Calculated properties

compound, symmetry, theory, result, experiment
Sn4CuNi3Y2, "P-4m2, #115", r2SCAN, E_above_hull 28 meV atom⁻¹; E_coh per atom 4.39 eV atom⁻¹; DOS at EF 0.41 per eV per atom; bare electronic specific heat coefficient γ 9.6 mJ/(mol K²); density 7.68 g/cm^3; formation enthalpy with spin-orbit coupling -0.481 eV atom⁻¹, -
PdCa3Sr, "Amm2, #38", r2SCAN, E_above_hull 45 meV atom⁻¹; E_coh per atom 2.73 eV atom⁻¹; DOS at EF 0.71 per eV per atom; bare electronic specific heat coefficient γ 8.40 mJ/(mol K²); density 2.81 g/cm^3, -
Nb6O, "C2/m, #12", r2SCAN, E_above_hull 12 meV atom⁻¹; E_coh per atom 6.54 eV atom⁻¹; DOS at EF 0.62 per eV per atom; bare electronic specific heat coefficient γ 10.15 mJ/(mol K²); density 8.28 g/cm^3, -
gamma-Ga, Cmcm, r2SCAN, E_above_hull 83 meV atom⁻¹; E_coh per atom 2.76 eV atom⁻¹; DOS at EF 0.29 per eV per atom; bare electronic specific heat coefficient γ 0.69 mJ/(mol K²); density 6.34 g/cm^3, "Ga (Cmce): cohesive energy 2.78 eV per atom (0 K), Sommerfeld coefficient 0.601 mJ/(mol K²); Ga (orthorhombic, Cmce): density 5.904 g/cm³ (302.8 K, solid)"
Sn2NiLa2, "C2/m, #12", r2SCAN, E_above_hull 31 meV atom⁻¹; E_coh per atom 4.54 eV atom⁻¹; DOS at EF 0.57 per eV per atom; bare electronic specific heat coefficient γ 6.70 mJ/(mol K²); density 6.92 g/cm^3; formation enthalpy with spin-orbit coupling -0.735 eV atom⁻¹, -
Ga4Fe2Hf3, "C2/m, #12", r2SCAN, E_above_hull 63 meV atom⁻¹; E_coh per atom 4.81 eV atom⁻¹; DOS at EF 0.39 per eV per atom; bare electronic specific heat coefficient γ 8.28 mJ/(mol K²); density 10.39 g/cm^3; formation enthalpy with spin-orbit coupling -0.392 eV atom⁻¹, -
AgPt2Y3, "Cmmm, #65", r2SCAN, E_above_hull 48 meV atom⁻¹; E_coh per atom 5.40 eV atom⁻¹; DOS at EF 0.60 per eV per atom; bare electronic specific heat coefficient γ 8.52 mJ/(mol K²); density 9.68 g/cm^3; formation enthalpy with spin-orbit coupling -0.951 eV atom⁻¹, -
Mn2PaSi2C, "P4/mmm, #123", r2SCAN, E_above_hull 4 meV atom⁻¹; E_coh per atom 5.43 eV atom⁻¹; DOS at EF 0.59 per eV per atom; bare electronic specific heat coefficient γ 8.28 mJ/(mol K²); density 8.23 g/cm^3; formation enthalpy with spin-orbit coupling -0.478 eV atom⁻¹, -
Sn3Sc4Y2O2, "I4/mmm, #139", r2SCAN, E_above_hull 33 meV atom⁻¹; E_coh per atom 5.33 eV atom⁻¹; DOS at EF 0.53 per eV per atom; bare electronic specific heat coefficient γ 13.6 mJ/(mol K²); density 5.33 g/cm^3; formation enthalpy with spin-orbit coupling -1.711 eV atom⁻¹, -
EuRaTe2, "R-3m, #166", r2SCAN+rVV10, E_above_hull 30 meV atom⁻¹; E_coh per atom 4.22 eV atom⁻¹; DOS at EF 0.14 per eV per atom; bare electronic specific heat coefficient γ 1.32 mJ/(mol K²); density 6.49 g/cm^3; formation enthalpy with spin-orbit coupling -1.946 eV atom⁻¹, -
LaRhPtIn2, P4/nmm, r2SCAN, E_above_hull 77 meV atom⁻¹; E_coh per atom 4.76 eV atom⁻¹; DOS at EF 0.55 per eV per atom; bare electronic specific heat coefficient γ 6.50 mJ/(mol K²); density 9.86 g/cm^3; formation enthalpy with spin-orbit coupling -0.781 eV atom⁻¹, -
Sn2Ga3AgCa3, "P-62m, #189", r2SCAN, E_above_hull 81 meV atom⁻¹; E_coh per atom 3.19 eV atom⁻¹; DOS at EF 0.22 per eV per atom; bare electronic specific heat coefficient γ 4.59 mJ/(mol K²); density 5.31 g/cm^3; formation enthalpy with spin-orbit coupling -0.507 eV atom⁻¹, -